First-principles data

* CuGeO3 (copper metagermanate) (space group P4/m): r²SCAN density 3.93 g/cc, E_hull (compound itself excluded from the hull) 51 meV per atom, cohesive energy 4.60 eV per atom [experimental value: CuGeO3 (Pmma): density = 5.11 g/cm³]
* LuHS (space group P6_3/mmc): r2SCAN+D4 density 8.26 g/cc, E_hull (compound itself excluded from the hull) 31 meV per atom
* V2TlS2 (space group I4/mmm): GGA-PBEsol density 6.739 g/cc, ⟨dNN⟩ 2.539 Å, a-axis length 3.557 Å, c 14.43 Å, ⟨dNN⟩ (V site, 4-fold coordination) 2.363 Å
* ordered Mg0.5Zn0.5P (space group P4/mmm): GGA-PBEsol density 3.72 g/cc, density of states at the Fermi level 0.59 per eV per atom
* Ta4NbAs2P3 (space group P6_3/mmc): r²SCAN density 10.70 g/cc, E_hull (compound itself excluded from the hull) 32 meV per atom, cohesive energy 6.29 eV per atom, density of states at the Fermi level 0.25 per eV per atom
* Al2S3 (dialuminum trisulfide) (space group R-3c): GGA-PBEsol density 2.921 g/cc, ⟨dNN⟩ 2.371 Å, a-axis length 6.023 Å, c 16.30 Å, ⟨dNN⟩ (Al site, 6-fold coordination) 2.408 Å [experimental value: density = 2.36 g/cm³ (γ)]
* TiNb3S6 (space group P6322): r²SCAN density 4.73 g/cc, E_hull (compound itself excluded from the hull) -38 meV per atom, cohesive energy 5.64 eV per atom, density of states at the Fermi level 0.03 per eV per atom
* Li4Co3O7 (space group Cm): r2SCAN+U density 4.74 g/cc, E_hull (compound itself excluded from the hull) 44 meV per atom